Task: estimate the r2SCAN result for tetragonal Ag$_{3}$CuY$_{4}$ (P4/mmm).
Answer: ρλ along the worst axis 16.5 ×10⁻¹⁶ Ω m²

Q: What does r2SCAN give for Pd4AgAu5 (P4/mmm)?
A: The ρλ along the worst axis is 16.7 ×10⁻¹⁶ Ω m².

Task: estimate the r2SCAN result for monoclinic PuSSe (P2$_{1}$/c).
Answer: ρλ along the worst axis 511 ×10⁻¹⁶ Ω m² and current spin polarization -5 %

Q: What does r2SCAN give for tetragonal CaGaLa$_{2}$O (P4/mmm)?
A: The ρλ along the worst axis is 33.3 ×10⁻¹⁶ Ω m².

Q: What does r2SCAN give for hexagonal Bi$_{2}$Ti$_{6}$Zn (P$\bar{6}$2m)?
A: The ρλ along the worst axis is 67.5 ×10⁻¹⁶ Ω m².

Q: What does r2SCAN+rVV10 give for tetragonal BiMg$_{2}$Sn (P4/mmm)?
A: The ρλ along the worst axis is 11.4 ×10⁻¹⁶ Ω m².

Task: estimate the r2SCAN result for tetragonal CoRhV$_{2}$ (P4/mmm).
Answer: ρλ along the worst axis 12.3 ×10⁻¹⁶ Ω m²

Task: estimate the r2SCAN result for tetragonal GaPt$_{2}$V (P4/mmm).
Answer: ρλ along the worst axis 31.9 ×10⁻¹⁶ Ω m²

Q: What does r2SCAN give for ZrCoGa (P-62m)?
A: The ρλ along the worst axis is 27.9 ×10⁻¹⁶ Ω m² and the current spin polarization is 9 %.

Q: What does r2SCAN give for monoclinic Ag$_{7}$Pt$_{5}$ (Pm)?
A: The ρλ along the worst axis is 19.4 ×10⁻¹⁶ Ω m².

Q: What does r2SCAN give for orthorhombic NiY$_{3}$Zn$_{2}$ (Pnma)?
A: The ρλ along the worst axis is 39.9 ×10⁻¹⁶ Ω m².

Q: What does r2SCAN give for tetragonal Pt$_{4}$Sn (I4/m)?
A: The ρλ along the worst axis is 11.1 ×10⁻¹⁶ Ω m².